Calculated properties

Task: estimate the r²SCAN result for YbFeNiGe2 [I-4m2].
Answer: Yb 5d PDOS at EF (states/eV/Yb atom) 0.33, Yb 4f PDOS at EF (states/eV/Yb atom) 1.48, Fe 3d PDOS at EF (states/eV/Fe atom) 1.35, Ni 3d PDOS at EF (states/eV/Ni atom) 0.66, Ge 4s PDOS at EF (states/eV/Ge atom) 0.027 and Ge 4p PDOS at EF (states/eV/Ge atom) 0.28